Computed values

Compound & Space group & Method & Result \\
\hline
monoclinic Cu2SiS3 & Cc & r2SCAN+D3(BJ)-ATM & cell volume (24 atoms) 413.0 Å³; volume per atom 17.21 Å³ \\
TlYS2 & R-3m & PBEsol & cell volume (hexagonal axes, 12 atoms) 300.4 Å³ \\
Zn$_{2}$P$_{2}$Se$_{6}$ & #2 & r2SCAN+rVV10 & cell volume 241.3 Å³; number of atoms in the cell 10 \\
Ti$_{2}$NaO$_{2}$N & #164 & r²SCAN & cell volume (6 atoms) 60.78 Å³ \\
PtBaSi$_{3}$ & #107 & HSE06 & cell volume (Z = 2) 194.5 Å³ \\
KNaO & P4/nmm & PBEsol & cell volume (6 atoms) 97.53 Å³; volume per atom 16.26 Å³ \\
TlZr$_{3}$O & #221 & r²SCAN & cell volume (5 atoms) 91.90 Å³; volume per atom 18.38 Å³ \\
NiPd$_{2}$Si$_{6}$ & #164 & HSE06 & cell volume (Z = 1) 134.2 Å³ \\
Al$_{10}$TaW & #149 & PBEsol & cell volume (12 atoms) 186.5 Å³ \\
cubic perovskite NiKF$_{3}$ & #221 & PBE & cell volume 66.90 Å³; number of formula units Z 1 \\
Al$_{4}$Ag & #166 & BEEF-vdW & cell volume (hexagonal axes, Z = 3) 250.9 Å³; volume per atom 16.72 Å³ \\
GaAl$_{2}$In$_{9}$Te$_{3}$Se$_{9}$ & #157 & PET-MAD-S 1.6+D3(BJ) (machine-learned potential) & cell volume (Z = 1) 705.5 Å³ \\
AuNiF$_{6}$ & #148 & HSE06 & cell volume (hexagonal axes, Z = 3) 318.7 Å³ \\
ZnPd$_{5}$Ta & #123 & r²SCAN & cell volume (7 atoms) 109.2 Å³; volume per atom 15.60 Å³ \\
MgCd2SSe2 & Cmc21 & r²SCAN & cell volume (Z = 4) 640.6 Å³ \\
La$_{4}$GeAs$_{2}$S & #10 & r2SCAN+rVV10 & cell volume (Z = 1) 230.0 Å³; volume per atom 28.75 Å³ \\
InBSb$_{2}$ & #156 & PET-OMat-S (machine-learned potential) & cell volume 200.8 Å³; number of atoms in the cell 8 \\
ScLaP & #139 & r²SCAN & cell volume 284.2 Å³; number of formula units Z 4; volume per atom 23.68 Å³ \\
W$_{2}$Co & #225 & PET-OMat-S (machine-learned potential) & cell volume 191.2 Å³; number of formula units Z 4 \\
Bi$_{2}$SbAsS$_{4}$I$_{4}$ & #6 & PET-OMat-S+D3(BJ) (machine-learned potential) & cell volume (Z = 1) 347.1 Å³ \\
Ni2TaAl & Fm-3m & BEEF-vdW & cell volume 216.2 Å³; number of formula units Z 4; volume per atom 13.51 Å³ \\
Ag$_{2}$CaSrP$_{2}$ & #164 & HSE06 & cell volume (6 atoms) 133.2 Å³ \\
Ge$_{6}$C$_{5}$ & #12 & MACE-MPA-0 (machine-learned potential) & cell volume 278.9 Å³; number of atoms in the cell 22; volume per atom 12.68 Å³ \\
VAuOSe & #25 & PBEsol & cell volume 65.22 Å³; number of formula units Z 1; volume per atom 16.31 Å³ \\